Simulation summary

## KPbF3 (Pm-3m)
DFT-PBEsol results
harmonic mean of the directional hole effective masses: 0.318 m0
G_Hill: 14.79 GPa
VRH-averaged elastic modulus E: 39.96 GPa
elastic constant C11: 99.81 GPa
elastic constant C12: 17.03 GPa

## NiCoV4O12 (P1)
r2SCAN+U results
hole effective mass mh* at 8° from [010]: 3.2 m0
hole eff. mass (42° from c): 12 m0
mh* (37° from c*): 26 m0

## tetragonal La5Ba2As4S3 (I4/mmm)
DFT-r2SCAN results
compression modulus: 62 GPa

## Rh2MoO6 (P42/mnm)
DFT-r2SCAN results
Rh 4d projected DOS at the Fermi level (states/eV per Rh atom): 0.58
Mo 4d projected DOS at the Fermi level (states/eV per Mo atom): 0.32
O 2p projected DOS at the Fermi level (states/eV per O atom): 0.15